formula & symmetry & system & theory & longitudinal electron mobility (∥ E, Monte Carlo) [cm²/Vs] \\
\hline
AsGaInLiTe2 & Imm2, orthorhombic & bands: hse06, direction: fastest, kelvin: 300, field: 100, length: 50 & ensemble Monte Carlo (on r2SCAN's valleys corrected by HSE06) & 1300 \\